Q: What does r²SCAN give for Sr2RhTiO6 (space group C2/m)?
A: The nearest-neighbour Ti–O distance is 1.94 angstrom, the nearest-neighbour Rh–O distance is 1.98 angstrom and the nearest-neighbour Sr–O distance is 2.61 angstrom.

Q: What does r²SCAN give for La2CoInGa (space group P4/mmm)?
A: The shear modulus is 25.8 GPa, the modulus of elasticity is 67.7 GPa, the lateral contraction ratio ν is 0.31, the ρ is 6.73 g/cc, the bulk modulus (K) is 59.1 GPa and the Ranganathan–Ostoja-Starzewski anisotropy index is 1.6.

Task: estimate the HSE06 result for diffusion of interstitial Ge in bulk 2H-WS2 (space group P63/mmc) (doubly positive) (remark: r2SCAN's barrier changed by -0.18 eV from the smaller supercell to the larger, so it may not be converged in the cell's size).
Answer: energy barrier for migration within the (0 0 1) plane 1.29 eV

Q: What does r²SCAN give for LiDyZrS4 (space group Imma)?
A: The electric field gradient Vzz at Li is 0.016 ×10²¹ V/m², the EFG asymmetry parameter η at the Li site is 0.25, the unsigned quadrupole coupling constant (QCC) of Li is 0.016 MHz, the highest-frequency Li NQR line is 0.008 MHz, the electric field gradient Vzz at Zr is -3.37 ×10²¹ V/m² and the EFG asymmetry parameter η at the Zr site is 0.03.

Task: estimate the r²SCAN result for ZrMoP (space group P-62m).
Answer: ρ 7.57 g/cc, signed distance to the hull of all other phases (positive above) -35 meV atom⁻¹, cohesion energy 5.98 eV per atom and N(EF) 0.38 per eV per atom

Task: estimate the r²SCAN result for Ba2GdPaO6 (space group Fm-3m).
Answer: effective density of states in the valence band at 300 K 2.1e+20 cm⁻³, splitting between the top valence band and the next same-spin band 0.00 eV and depth of the opposite-spin valence-band top below the VBM 0.39 eV

Q: What does r²SCAN give for Mg6Ag2Zn (space group P-3m1)?
A: The L* (CIELAB colour) is 93, the a* is -1, the b* is 1 and the CIELAB chroma is 1.

Q: What does r2SCAN + SOC give for CB electrons in CaAl2C2 (space group P-3m1) (remark: The undoped crystal's own electrons and holes change the coefficient by 10 μV/K or more up to 10¹⁸ per cm³ at 900 K, and the second set's often at heavier doping and lower temperature too. Those values hang on the gap, and on giving electrons and holes the same relaxation time. r2SCAN usually makes a gap too narrow. HSE06 gives these bands a gap of 1.59 eV)?
A: The Seebeck coefficient at 300 K and a carrier concentration of 1e+18 cm⁻³ is -527 uV/K, the Seebeck coefficient at 300 K and a carrier concentration of 1e+19 cm⁻³ is -330 uV/K, the Seebeck coefficient at 300 K and a carrier concentration of 1e+20 cm⁻³ is -148 uV/K and the Seebeck coefficient at 300 K and a carrier concentration of 1e+21 cm⁻³ is -36 uV/K.

Q: What does r2SCAN+rVV10 give for (Al2O3)0.396(SiO2)0.507(Y2O3)0.097 glass (remark: a learned potential made the glass)?
A: The ⟨Z*⟩ of Al is 2.74 e, the ⟨Z*⟩ of O is -1.79 e, the ⟨Z*⟩ of Si is 3.16 e and the ⟨Z*⟩ of Y is 3.57 e.

Q: What does r²SCAN give for Zr3Zn3Al2 (space group Cmcm)?
A: The mean Bader basin volume V_Bader of Zr is 16.8 Å^3, the mean Bader basin volume V_Bader of Zn is 21.6 Å^3 and the mean Bader basin volume V_Bader of Al is 14.0 Å^3.

Q: What does r²SCAN give for MnZn (space group P4/nmm)?
A: The hyperbolic bandwidth is 0.00 eV and the ⟨ε2^inter⟩ (800–2500 nm) is 31.

Task: estimate the r²SCAN result for Lu2Zr2O7 (space group C2/m).
Answer: magnetic moment per atom 0.00 μB per atom